Simulation summary

Hg2TeSe (#160) was studied in r2SCAN+rVV10, where its net moment m per formula unit equals 0.00 μ_B.
Within DFT (r2SCAN), VPd5Zn (#123) is found to have a magnetic moment of 0.00 μB per formula unit.
Li3Mn(CN2)N (#129) was studied in r2SCAN+rVV10, where its magnetic moment per formula unit equals 2.0 μB.
NaCuO2 (#12) was studied in DFT (PBEsol), where its total magnetic moment equals 0.00 μB per formula unit.